{"formula": "AgZr6Sn", "sg": "P-6m2", "xc": "HSE", "computed band-gap energy [eV]": 0.00}